First-principles data

According to HSE06+SOC, Sb2SiTe4 (space group R-3m) has a ni(300 K) of 8.6e+16 per cm³, a ni(600 K) of 2.7e+18 per cm³ and a ni(900 K) of 1.5e+19 per cm³.
At the r2SCAN+rVV10 level, C2/c ZnSiO3(010) on Immm RbO(011) shows a work per unit area to separate the interface into two free surfaces of 0.603 J m-2, a shortest interfacial contact distance of 1.93 Å and an interface dipole (ID) of 2.20 eV.